{"formula": "C12H13BF2O4", "sg": "P-1", "xc": "r2SCAN+rVV10", "volume of the unit cell (Z = 2) [Å³]": 576.6, "volume per atom [Å³]": 9.010}
{"formula": "MnNi8Zn3N3", "sg": "Pmmm", "xc": "r²SCAN", "volume of the unit cell (45 atoms) [Å³]": 473.8, "volume per atom [Å³]": 10.53}
{"formula": "CoIrRu16", "sg": "C2/m", "xc": "GFN1-xTB (tight binding)", "volume of the unit cell [Å³]": 499.2, "number of atoms in the cell": 36}
{"formula": "Al3B", "sg": "P-3", "xc": "r²SCAN", "volume of the unit cell [Å³]": 669.6, "number of formula units Z": 12}
{"formula": "Cm2RuH6", "sg": "Fm-3m", "xc": "r²SCAN", "volume of the unit cell [Å³]": 382.0, "number of atoms in the cell": 36, "volume per atom [Å³]": 10.61}
{"formula": "ordered LaIn0.5Ga0.5O3", "sg": "R-3", "xc": "PBE0", "volume of the unit cell (hexagonal axes, 30 atoms) [Å³]": 385.6, "volume per atom [Å³]": 12.85}
{"formula": "TiV3Ru4", "sg": "P4/mmm", "xc": "r²SCAN", "volume of the unit cell (8 atoms) [Å³]": 109.0, "volume per atom [Å³]": 13.63}
{"formula": "Sr2SeH2", "sg": "C2/m", "xc": "PBEsol", "remark": "doubtful: it relaxed to a cell whose proportions differ from the given one's by over 8%", "volume of the unit cell [Å³]": 195.1, "number of atoms in the cell": 10}
{"formula": "Ca3Cu", "sg": "P4/mmm", "xc": "r²SCAN", "volume of the unit cell [Å³]": 127.2, "number of formula units Z": 1, "volume per atom [Å³]": 31.80}
{"formula": "TbVO4", "sg": "I41/amd", "xc": "PBEsol", "volume of the unit cell (24 atoms) [Å³]": 319.8}
{"formula": "YB3O6", "sg": "Pca21", "xc": "r2SCAN+rVV10", "volume of the unit cell [Å³]": 334.8, "number of formula units Z": 4}
{"formula": "ErCoAg", "sg": "Imma", "xc": "PBEsol", "volume of the unit cell (Z = 4) [Å³]": 207.7, "volume per atom [Å³]": 17.30}
{"formula": "BaPtTe", "sg": "P63/mmc", "xc": "SevenNet-l3i5 (machine-learned potential)", "volume of the unit cell (Z = 2) [Å³]": 180.5}
{"formula": "HfCoB2", "sg": "I-4m2", "xc": "SevenNet-l3i5 (machine-learned potential)", "remark": "doubtful: it relaxed to a cell whose proportions differ from the given one's by over 8%", "volume of the unit cell [Å³]": 166.3, "number of formula units Z": 4, "volume per atom [Å³]": 10.39}
{"formula": "Nb4V2Si5", "sg": "Ibam", "xc": "r²SCAN", "volume of the unit cell (44 atoms) [Å³]": 642.4, "volume per atom [Å³]": 14.60}
{"formula": "A15 V3Ir", "xc": "r2SCAN+SOC", "volume of the unit cell [Å³]": 107.5, "number of atoms in the cell": 8}
{"formula": "WMo3STe7", "sg": "Pm", "xc": "r2SCAN+rVV10", "volume of the unit cell [Å³]": 302.7, "number of formula units Z": 1}
{"formula": "TiAg2In", "sg": "Fm-3m", "xc": "PBEsol", "volume of the unit cell (16 atoms) [Å³]": 280.2}
{"formula": "Ge3Se4", "sg": "P212121", "xc": "r2SCAN+rVV10", "volume of the unit cell [Å³]": 724.4, "number of atoms in the cell": 28}
{"formula": "HfNi4Ga", "sg": "Cmmm", "xc": "LDA", "volume of the unit cell (Z = 2) [Å³]": 148.1}
{"formula": "ScBi2AlO6", "sg": "R3", "xc": "PBE", "volume of the unit cell (hexagonal axes) [Å³]": 492.4, "number of atoms in the cell": 30, "volume per atom [Å³]": 16.41}
{"formula": "Si2GeO6", "sg": "C222", "xc": "r²SCAN", "volume of the unit cell [Å³]": 261.4, "number of atoms in the cell": 18}
{"formula": "Li4SrAl", "sg": "Cmcm", "xc": "r²SCAN", "volume of the unit cell (Z = 4) [Å³]": 603.4}
{"formula": "chalcopyrite NaPN2", "xc": "PET-OMat-S+D3(BJ) (machine-learned potential)", "volume of the unit cell (16 atoms) [Å³]": 170.9, "volume per atom [Å³]": 10.68}
{"formula": "RaY2NiO5", "sg": "Immm", "xc": "r2SCAN+U", "volume of the unit cell [Å³]": 251.6, "number of atoms in the cell": 18}
{"formula": "Ti2HfCN2", "sg": "Immm", "xc": "r²SCAN", "volume of the unit cell [Å³]": 126.1, "number of formula units Z": 2, "volume per atom [Å³]": 10.51}
{"formula": "CuMn2InSe4", "sg": "I-42m", "xc": "r2SCAN+rVV10", "volume of the unit cell [Å³]": 388.8, "number of atoms in the cell": 16}
{"formula": "GeSnSTe", "sg": "P4/mmm", "xc": "PBE", "volume of the unit cell (4 atoms) [Å³]": 107.6}
{"formula": "SrHfO3", "sg": "Cmcm", "xc": "MACE-MPA-0 (machine-learned potential)", "volume of the unit cell [Å³]": 557.1, "number of formula units Z": 8, "volume per atom [Å³]": 13.93}
{"formula": "α-Nb2C", "sg": "Pnma", "xc": "PBEsol", "volume of the unit cell (12 atoms) [Å³]": 165.4}
{"formula": "YVCoAu", "sg": "Amm2", "xc": "PBEsol", "volume of the unit cell (8 atoms) [Å³]": 146.1}
{"formula": "Ca3Y2Hf7Al2Te5", "sg": "I4/mmm", "xc": "PBEsol", "volume of the unit cell [Å³]": 1871, "number of formula units Z": 4}